## K2HgGeTe4 (I-42m)
r2SCAN results
volume of the conventional unit cell: 545.4 Å³
number of formula units Z: 2
volume per atom: 34.09 Å³

## Ca6BiSbN2 (Fm-3m)
PET-OMat-S (machine-learned potential) results
volume of the conventional unit cell (Z = 4): 938.8 Å³

## epsilon-zirconium dihydride
r2SCAN results
volume of the conventional unit cell (6 atoms): 54.92 Å³

## Hg4CdSe2Te3 (Imm2)
PBEsol results
volume of the conventional unit cell: 640.8 Å³
number of formula units Z: 2

## tungsten (Im-3m)
GFN1-xTB (tight binding) results
volume of the conventional unit cell: 34.18 Å³
number of atoms in the cell: 2

## Cr-Pd-Pt compound Cr2Pd5Pt (I4/mmm)
LDA results
remark: not the ground state
volume of the conventional unit cell (Z = 2): 219.3 Å³

## strontium palladium telluride SrPdTe (F-43m)
PET-OMat-S (machine-learned potential) results
volume of the conventional unit cell (12 atoms): 333.0 Å³

## magnesium copper silicide Mg6Cu16Si7 (Fm-3m)
PBEsol results
volume of the conventional unit cell: 1544 Å³
number of formula units Z: 4
volume per atom: 13.31 Å³